First-principles data

## Th3S3H3IBr2 [Cm]
rVV10 results
remark: without LO-TO splitting
ω_max(Γ): 1134 cm^-1

## CdCu6O12Sn4Zn [I4mm]
rev-vdW-DF2 results
density of states within about 0.4 eV of the Fermi energy: 0.395 states/eV per atom

## P-3m1 Nd2O2S(0001) on top of P6_3/mmc WSe2(0001)
r2SCAN+rVV10 results
separation work: 0.358 J m-2
shortest nearest-neighbour distance across the interface: 3.19 Å
interface dipole potential: -0.0895 eV

## AgBSe2 [P-1]
r2SCAN+rVV10 results
density of states effective mass of holes: 3.2 m₀
effective density of states in the valence band at room temperature: 1.4e+20 cm⁻³
energy offset between the first and second valence bands: 0.22 eV

## BiBrSr4Te2 [I4/mmm]
HSE06 results
theoretical bandgap energy: 1.6 eV

## amorphous Sn79W13Ga8 oxide
r²SCAN results
remark: a learned potential made the glass
static dielectric constant ε_0: 13.348

## AlBa2O5Sc [Cm]
r²SCAN results
hydrostatic pressure coefficient of the energy gap: 29.9 meV/GPa
theoretical volume deformation potential of the band gap a_V: -2.48 eV
theoretical rate of change of the minimum vertical gap with the natural logarithm of volume: -2.48 eV
K: 82.7 GPa

## ZnS2O7 (zinc disulfate) [P-1], electrons in the conduction band
r2SCAN with spin–orbit coupling results
maximum power factor per unit relaxation time (PF/τ) at room temperature: 3.1 ×10¹⁰ W/(m K² s)
maximum power factor per unit relaxation time (PF/τ) at 600 K: 8.5 ×10¹⁰ W/(m K² s)
maximum power factor per unit relaxation time (PF/τ) at 900 K: 15 ×10¹⁰ W/(m K² s)

## SrBPO5 (strontium borophosphate) [P3_121], electrons in the conduction band
r2SCAN with spin–orbit coupling results
Seebeck coefficient at 900 K and a carrier concentration of 1e+18 cm⁻³: -546 μV/K
Seebeck coefficient at 900 K and a carrier concentration of 1e+19 cm⁻³: -349 μV/K
Seebeck coefficient at 900 K and a carrier concentration of 1e+20 cm⁻³: -165 μV/K

## LaP3O9 (lanthanum metaphosphate) [C222_1]
r²SCAN results
frequency of the most intense IR-active phonon: 1267 cm^-1
integrated IR intensity (strongest peak): 1713 km/mol
sum of infrared (IR) band intensities: 10924 km/mol
wavenumber of the highest-lying longitudinal polar phonon: 1353 cm^-1

## diamond cubic silicon [Fd-3m], complex of Ga at a substitutional site and S at a substitutional site
r²SCAN results
association energy ((Ga_Si-S_Si)⁺ formed from Ga_Si⁻ + S_Si²⁺, energy cost of separating the pair): 1.46 eV
association energy ((Ga_Si-S_Si)⁰ formed from Ga_Si⁻ + S_Si⁺, energy cost of separating the pair): 1.05 eV

## Na2HgGeO4 [Pmn21]
r²SCAN results
absolute value of eQV_zz/h at the germanium nucleus: 7.87 MHz
Ge NQR frequency ν_NQR (highest line): 1.29 MHz

## RbYbI3 [Pnma]
r2SCAN+rVV10 results
first-neighbor distance r(Yb–I): 3.03 Å
first-neighbor distance r(Rb–I): 3.73 Å

## B2Fe2La [I4/mmm]
r²SCAN results
average QTAIM charge of La: 1.53 e
average QTAIM charge of Fe: 0.15 e
average QTAIM charge of B: -0.92 e

## Fm-3m Al(111) on top of Fm-3m Cs2TeCl6(111)
r2SCAN+rVV10 results
shortest nearest-neighbour distance across the interface: 2.23 Å
interface dipole potential: -0.598 eV

## A15 AuV3, -1.2% biaxial strain in the (001) plane
MACE-MPA-0 (machine-learned potential) results
remark: without LO-TO splitting
ω_max(Γ): 218 cm^-1